DFT results

Sc2AgGa in #225 by DFT (r2SCAN) → n(Ga 4p) per atom summed over filled states 3.0, EF-referenced center of mass of the occupied Ga 4p partial DOS -2.17 eV
La2Al3 in #64 by DFT (r2SCAN) → n(La 5d) per atom summed over filled states 2.2, EF-referenced center of mass of the occupied La 5d partial DOS -1.55 eV, n(La 4f) per atom summed over filled states 0.1, EF-referenced center of mass of the occupied La 4f partial DOS -1.11 eV, n(Al 3p) per atom summed over filled states 2.2, EF-referenced center of mass of the occupied Al 3p partial DOS -2.26 eV
Pt2Ag5Au5 in #12 by DFT (r2SCAN) → n(Pt 5d) per atom summed over filled states 9.3, EF-referenced center of mass of the occupied Pt 5d partial DOS -2.29 eV, n(Ag 4d) per atom summed over filled states 9.9, EF-referenced center of mass of the occupied Ag 4d partial DOS -4.48 eV, n(Au 5d) per atom summed over filled states 9.8, EF-referenced center of mass of the occupied Au 5d partial DOS -4.22 eV
La5Ag4Au in #123 by DFT (r2SCAN) → n(Au 5d) per atom summed over filled states 9.5, EF-referenced center of mass of the occupied Au 5d partial DOS -4.88 eV
MnSbO4 in #109 by r2SCAN+U → n(Mn 3d) per atom summed over filled states 4.9, EF-referenced center of mass of the occupied Mn 3d partial DOS -4.08 eV, n(Sb 5s) per atom summed over filled states 0.7, EF-referenced center of mass of the occupied Sb 5s partial DOS -9.59 eV, n(Sb 5p) per atom summed over filled states 1.0, EF-referenced center of mass of the occupied Sb 5p partial DOS -6.22 eV
GdCo4B in #191 by DFT (r2SCAN) → n(B 2p) per atom summed over filled states 2.7, EF-referenced center of mass of the occupied B 2p partial DOS -4.15 eV
Pd9Au2Sn in #123 by DFT (r2SCAN) → n(Pd 4d) per atom summed over filled states 9.3, EF-referenced center of mass of the occupied Pd 4d partial DOS -2.41 eV, n(Au 5d) per atom summed over filled states 9.7, EF-referenced center of mass of the occupied Au 5d partial DOS -4.03 eV, n(Sn 5s) per atom summed over filled states 1.3, EF-referenced center of mass of the occupied Sn 5s partial DOS -8.12 eV
Ba2Pt(OH)8 in #61 by DFT (r2SCAN) → n(H 1s) per atom summed over filled states 0.3, hydrogen 1s band centre (filled states only, valence band top at zero) -6.12 eV
Sr3Pt8Sn in #160 by DFT (r2SCAN) → n(Pt 5d) per atom summed over filled states 9.1, EF-referenced center of mass of the occupied Pt 5d partial DOS -3.18 eV, n(Sn 5s) per atom summed over filled states 1.7, EF-referenced center of mass of the occupied Sn 5s partial DOS -7.09 eV, n(Sn 5p) per atom summed over filled states 2.5, EF-referenced center of mass of the occupied Sn 5p partial DOS -3.89 eV
Y5Ni2Pd in #140 by DFT (r2SCAN) → n(Y 4d) per atom summed over filled states 2.1, EF-referenced center of mass of the occupied Y 4d partial DOS -1.82 eV, n(Ni 3d) per atom summed over filled states 8.9, EF-referenced center of mass of the occupied Ni 3d partial DOS -2.09 eV, n(Pd 4d) per atom summed over filled states 9.3, EF-referenced center of mass of the occupied Pd 4d partial DOS -3.27 eV
CrPaSb2O8 in #65 by r2SCAN+U → n(Cr 3d) per atom summed over filled states 4.1, EF-referenced center of mass of the occupied Cr 3d partial DOS -4.04 eV, n(Pa 6d) per atom summed over filled states 1.5, EF-referenced center of mass of the occupied Pa 6d partial DOS -6.22 eV, n(Pa 5f) per atom summed over filled states 1.5, EF-referenced center of mass of the occupied Pa 5f partial DOS -4.55 eV
C12H9ClN2S in #2 by r2SCAN+rVV10 → n(S 3p) per atom summed over filled states 3.8, sulfur 3p band centre (filled states only, valence band top at zero) -4.15 eV, n(Cl 3p) per atom summed over filled states 5.1, chlorine 3p band centre (filled states only, valence band top at zero) -3.85 eV
RuPt3 in #123 by DFT (r2SCAN) → n(Ru 4d) per atom summed over filled states 7.1, EF-referenced center of mass of the occupied Ru 4d partial DOS -3.23 eV, n(Pt 5d) per atom summed over filled states 8.9, EF-referenced center of mass of the occupied Pt 5d partial DOS -3.76 eV
HfVAl2 in #123 by DFT (r2SCAN) → n(Hf 5d) per atom summed over filled states 3.4, EF-referenced center of mass of the occupied Hf 5d partial DOS -2.21 eV, n(V 3d) per atom summed over filled states 3.9, EF-referenced center of mass of the occupied V 3d partial DOS -1.56 eV, n(Al 3p) per atom summed over filled states 2.3, EF-referenced center of mass of the occupied Al 3p partial DOS -3.28 eV
Ba3Pd3Sn2 in #62 by DFT (r2SCAN) → n(Sn 5p) per atom summed over filled states 3.4, EF-referenced center of mass of the occupied Sn 5p partial DOS -2.21 eV
8H-CdI2 in P3m1 by r2SCAN+rVV10 → n(Cd 4d) per atom summed over filled states 10, cadmium 4d band centre (filled states only, valence band top at zero) -7.72 eV, n(I 5p) per atom summed over filled states 5.5, iodine 5p band centre (filled states only, valence band top at zero) -1.47 eV
Ca3Pm2UN6 in #12 by DFT (r2SCAN) → n(N 2p) per atom summed over filled states 4.2, nitrogen 2p band centre (filled states only, valence band top at zero) -1.30 eV
C17H16O3 in #4 by r2SCAN+rVV10 → n(C 2p) per atom summed over filled states 2.8, carbon 2p band centre (filled states only, valence band top at zero) -4.80 eV, n(H 1s) per atom summed over filled states 0.7, hydrogen 1s band centre (filled states only, valence band top at zero) -5.48 eV, n(O 2p) per atom summed over filled states 4.3, oxygen 2p band centre (filled states only, valence band top at zero) -3.81 eV
CaAg2In in #194 by DFT (r2SCAN) → n(Ag 4d) per atom summed over filled states 9.8, EF-referenced center of mass of the occupied Ag 4d partial DOS -5.08 eV, n(In 5s) per atom summed over filled states 1.5, EF-referenced center of mass of the occupied In 5s partial DOS -5.56 eV, n(In 5p) per atom summed over filled states 2.8, EF-referenced center of mass of the occupied In 5p partial DOS -2.18 eV
SrCaPd4In2 in #187 by DFT (r2SCAN) → n(Pd 4d) per atom summed over filled states 9.5, EF-referenced center of mass of the occupied Pd 4d partial DOS -2.88 eV, n(In 5s) per atom summed over filled states 1.4, EF-referenced center of mass of the occupied In 5s partial DOS -5.82 eV, n(In 5p) per atom summed over filled states 2.2, EF-referenced center of mass of the occupied In 5p partial DOS -2.70 eV
ZrS2 in #227 by DFT (r2SCAN) → n(Zr 4d) per atom summed over filled states 2.6, n(S 3p) per atom summed over filled states 4.6, sulfur 3p band centre (filled states only, valence band top at zero) -2.14 eV
Ag5CuS3 in #12 by DFT (r2SCAN) → n(Ag 4d) per atom summed over filled states 9.8, EF-referenced center of mass of the occupied Ag 4d partial DOS -4.39 eV, n(Cu 3d) per atom summed over filled states 9.7, EF-referenced center of mass of the occupied Cu 3d partial DOS -2.38 eV, n(S 3p) per atom summed over filled states 4.9, EF-referenced center of mass of the occupied S 3p partial DOS -3.89 eV
YMg2Ga2 in I4/mmm by DFT (r2SCAN) → n(Y 4d) per atom summed over filled states 2.1, EF-referenced center of mass of the occupied Y 4d partial DOS -1.98 eV, n(Ga 4s) per atom summed over filled states 1.3, EF-referenced center of mass of the occupied Ga 4s partial DOS -6.74 eV, n(Ga 4p) per atom summed over filled states 3.1, EF-referenced center of mass of the occupied Ga 4p partial DOS -2.35 eV
Ag2CdSiTe3S in #8 by r2SCAN+rVV10 → n(Ag 4d) per atom summed over filled states 9.9, silver 4d band centre (filled states only, valence band top at zero) -3.95 eV, n(Cd 4d) per atom summed over filled states 10, cadmium 4d band centre (filled states only, valence band top at zero) -8.97 eV, n(Si 3p) per atom summed over filled states 2.4, n(Te 5s) per atom summed over filled states 1.8